{"compound": "Hg4Se3Te", "space_group": "P3m1", "method": "Stillinger-Weber (force field)", "volume of the unit cell [Å³]": 235.7, "number of formula units Z": 1}
{"compound": "Ba2TiPtO6", "space_group": "Fm-3m", "method": "r²SCAN", "cell volume V [Å³]": 515.4, "number of atoms in the cell": 40}
{"compound": "tungsten hafnium oxide (WHfO4)", "space_group": "Cmmm", "method": "GGA-PBE", "cell volume V [Å³]": 146.1, "number of formula units Z": 2}
{"compound": "zinc antimonide (Zn3Sb2)", "space_group": "P-3m1", "method": "GGA-PBEsol", "cell volume V (Z = 1) [Å³]": 107.4, "volume per atom [Å³]": 21.48}
{"compound": "lanthanum manganese aluminum carbide (LaMn2Al2C)", "space_group": "P4/mmm", "method": "r²SCAN", "unit-cell volume [Å³]": 98.46, "number of atoms in the cell": 6}
{"compound": "SrCaCo2O4", "space_group": "I4/mmm", "method": "rigid-ion Morse (force field)", "remark": "doubtful: it relaxed to a cell whose proportions differ from the given one's by over 8%", "unit cell volume [Å³]": 210.2, "number of atoms in the cell": 16}
{"compound": "K3GaO3", "space_group": "C2/m", "method": "r²SCAN", "cell volume (28 atoms) [Å³]": 495.6}
{"compound": "uraninite (UO2)", "method": "LDA", "volume of the unit cell [Å³]": 150.4, "number of formula units Z": 4}
{"compound": "rubidium calcium cadmium fluoride (Rb3Ca2CdF9)", "space_group": "P-3m1", "method": "r²SCAN", "unit-cell volume (15 atoms) [Å³]": 262.0}
{"compound": "Mg5Li", "space_group": "P-62m", "method": "vdW-DF3-opt1", "cell volume [Å³]": 130.5, "number of atoms in the cell": 6, "volume per atom [Å³]": 21.75}
{"compound": "NaClF", "space_group": "I4/mmm", "method": "SevenNet-0 (machine-learned potential)", "volume of the unit cell (12 atoms) [Å³]": 223.1}
{"compound": "lead tin titanium oxide (Pb2SnTiO6)", "space_group": "P4/mmm", "method": "GGA-PBE", "unit cell volume [Å³]": 132.3, "number of atoms in the cell": 10}
{"compound": "Ni5AuIn9", "space_group": "P31m", "method": "r2SCAN+rVV10", "unit-cell volume (15 atoms) [Å³]": 271.0}
{"compound": "Ti2TaAg3", "space_group": "P4/mmm", "method": "SevenNet-l3i5 (machine-learned potential)", "cell volume [Å³]": 105.6, "number of formula units Z": 1, "volume per atom [Å³]": 17.60}
{"compound": "Al5GaSbAs5", "space_group": "Pmm2", "method": "GGA-PBEsol", "unit cell volume [Å³]": 286.6, "number of atoms in the cell": 12}
{"compound": "Ti2WRh9 intermetallic", "space_group": "R3m", "method": "r²SCAN", "unit cell volume (hexagonal axes) [Å³]": 503.3, "number of atoms in the cell": 36}
{"compound": "tetragonal BaO2", "space_group": "I4/mmm", "method": "r2SCAN+rVV10", "volume of the unit cell [Å³]": 97.92, "number of atoms in the cell": 6}
{"compound": "strontium palladium germanide (Sr2PdGe)", "space_group": "Amm2", "method": "r²SCAN", "conventional cell volume [Å³]": 232.0, "number of formula units Z": 2}
{"compound": "Li3Ag intermetallic", "space_group": "Fm-3m", "method": "PET-MAD-S 1.6 (machine-learned potential)", "volume of the unit cell [Å³]": 264.3, "number of formula units Z": 4}
{"compound": "calcium gallium silicide (Ca3Ga3Si2)", "space_group": "Cmcm", "method": "r²SCAN", "cell volume V (32 atoms) [Å³]": 724.8}
{"compound": "CS2", "space_group": "P4_2/mnm", "method": "optPBE-vdW", "cell volume [Å³]": 169.6, "number of formula units Z": 2, "volume per atom [Å³]": 28.26}
{"compound": "lead oxide (PbO)", "space_group": "P4/nmm", "method": "r²SCAN", "unit-cell volume (Z = 2) [Å³]": 84.88}
{"compound": "Cd4ZnS3Se2", "space_group": "Imm2", "method": "PET-OMat-S+D3(BJ) (machine-learned potential)", "cell volume V (20 atoms) [Å³]": 503.6, "volume per atom [Å³]": 25.18}
{"compound": "RhCu2Al3", "space_group": "Fmm2", "method": "PET-OMat-S (machine-learned potential)", "unit cell volume (24 atoms) [Å³]": 339.4}